First-principles data

When NaCl-type ScP is calculated with r2SCAN+rVV10, the incompressibility is 105 GPa.
We ran r²SCAN on Pt5Cu4Ga (P4/mmm) and found that its formation energy per atom is -0.27 eV atom⁻¹.
We ran GGA-PBEsol on LuAuOSe (Cmme) and found that its lowest zone-centre optic mode frequency (negative when imaginary) is 22.24 1/cm.
We ran r²SCAN on Fe8As (I4/mmm) and found that its real part of the relative permittivity at 633 nm is -4.2 and its ε″(633 nm) is 22.